First-principles data

crystal & space group & system & functional & remark & result \\
\hline
HfZr$_{2}$Pt$_{4}$Ge$_{4}$ (hafnium zirconium platinum germanide) & Immm, #71 & - & r2SCAN & - & electronic DOS in a window of about ±0.4 eV centered on the Fermi energy 0.309 states/eV per atom; modulus of rigidity (Hill average) 70.61 GPa; Young's modulus (Voigt–Reuss–Hill average) 187.4 GPa; Poisson's ratio (Voigt–Reuss–Hill average) 0.327; aggregate compressional wave velocity V$_{P}$ 4.672 km s⁻¹; isotropic aggregate V$_{S}$ 2.367 km s⁻¹ \\
Ti$_{5}$Te$_{4}$ (titanium telluride) & I4/m, #87 & neutral titanium vacancy defect (12-fold site), 27 atoms per supercell & PBEsol & - & electronic DOS in a window of about ±0.4 eV centered on the Fermi energy 0.824 states/eV per atom \\
Fe-Co compound Fe$_{3}$Co$_{4}$ & R-3m, #166 & neutral iron vacancy defect (next to 8 Co), 28 atoms per supercell & HISS & - & electronic DOS in a window of about ±0.4 eV centered on the Fermi energy 0.215 states/eV per atom; spin polarisation in the vicinity of the Fermi level -18.05 %; total magnetic moment per cell 61.78 μ_B; largest on-site spin moment 3.268 μ_B \\
Zr-Ti-Ag compound Zr$_{2}$Ti$_{2}$Ag & Cmmm, #65 & 1:1 superlattice & PBEsol & - & electronic DOS in a window of about ±0.4 eV centered on the Fermi energy 1.104 states/eV per atom \\
Ni-Ag-Cu-Sn compound Ni$_{4}$AgCu$_{4}$Sn$_{3}$ & Cm, #8 & aluminum atom occupying a tin lattice site (next to 2 Ag, 6 Cu and 4 Ni), substituted fraction x = 1/9 & HSE06 & - & electronic DOS in a window of about ±0.4 eV centered on the Fermi energy 0.319 states/eV per atom \\
Sc$_{3}$ZnO (scandium zinc oxide) & Pm-3m, #221 & - & PBEsol & - & electronic DOS in a window of about ±0.4 eV centered on the Fermi energy 0.479 states/eV per atom; modulus of rigidity (Hill average) 81.98 GPa; Young's modulus (Voigt–Reuss–Hill average) 197.1 GPa; elastic constant C$_{11}$ 225.6 GPa; elastic constant C$_{12}$ 52.66 GPa; elastic constant C$_{44}$ 79.12 GPa \\
CaLa$_{3}$Ni$_{2}$Si$_{2}$ (calcium lanthanum nickel silicide) & P1, #1 & cell parameters taken from CaLa$_{3}$Pt$_{2}$Si$_{2}$ & r²SCAN+rVV10 & - & electronic DOS in a window of about ±0.4 eV centered on the Fermi energy 0.806 states/eV per atom \\
AuIn2 & Pnma & +2% biaxial strain in the (010) plane & PBEsol & doubtful & electronic DOS in a window of about ±0.4 eV centered on the Fermi energy 0.385 states/eV per atom; energy relative to the unstrained structure 4.183 meV/atom \\
Cd$_{2}$CuHgTe$_{4}$ (cadmium copper mercury telluride) & Pmm2, #25 & - & PBEsol & - & electronic DOS in a window of about ±0.4 eV centered on the Fermi energy 0.429 states/eV per atom \\
Hf$_{5}$N$_{2}$ (hafnium nitride) & P-1, #2 & titanium atom occupying a hafnium lattice site (site 3 of 3), substituted fraction x = 1/20 & HSE06 & - & electronic DOS in a window of about ±0.4 eV centered on the Fermi energy 0.398 states/eV per atom \\
Mn-Fe-Pt-Ni compound MnFePt$_{2}$Ni$_{12}$ & P4/mmm, #123 & aluminum atom occupying a nickel lattice site (next to 2 Mn, 8 Ni and 2 Pt), substituted fraction x = 1/24 & PBEsol & - & electronic DOS in a window of about ±0.4 eV centered on the Fermi energy 1.261 states/eV per atom; spin polarisation in the vicinity of the Fermi level -35.88 %; total magnetic moment per cell 26.1 μ_B; largest on-site spin moment 3.160 μ_B \\
Fe$_{6}$AlGe (iron aluminum germanide) & P4/mmm, #123 & silicon atom occupying a germanium lattice site, substituted fraction x = 1/4 & r2SCAN & - & electronic DOS in a window of about ±0.4 eV centered on the Fermi energy 0.455 states/eV per atom; spin polarisation in the vicinity of the Fermi level -11.59 %; total magnetic moment per cell 58.8 μ_B; largest on-site spin moment 2.639 μ_B \\
CeAsSb & P4/nmm, #129 & - & HSE06 & - & electronic DOS in a window of about ±0.4 eV centered on the Fermi energy 0.398 states/eV per atom \\
Au-Zn-Ga compound AuZn$_{4}$Ga & P4/mmm, #123 & germanium atom occupying a gallium lattice site, substituted fraction x = 1/4 & r²SCAN+D3(BJ) & - & electronic DOS in a window of about ±0.4 eV centered on the Fermi energy 0.224 states/eV per atom \\
Co-Ag compound Co$_{7}$Ag & P1, #1 & cadmium atom occupying a silver lattice site, substituted fraction x = 1/4 & r2SCAN & - & electronic DOS in a window of about ±0.4 eV centered on the Fermi energy 0.795 states/eV per atom; spin polarisation in the vicinity of the Fermi level -65.27 %; total magnetic moment per cell 50.18 μ_B; largest on-site spin moment 1.944 μ_B \\
Ti-W-Ir compound Ti$_{6}$WIr$_{5}$ & Cmmm, #65 & neutral iridium vacancy defect (site 1 of 3), 36 atoms per supercell & LDA & - & electronic DOS in a window of about ±0.4 eV centered on the Fermi energy 0.725 states/eV per atom \\